Q: What does rev-vdW-DF2 give for Ti2NbMoS8 [Pmm2]?
A: The atomic volume is 18.7 A^3/atom.

Task: estimate the vdW-DF3-opt2 result for MgAl2Se4 [R-3m].
Answer: atomic volume 24.2 A^3/atom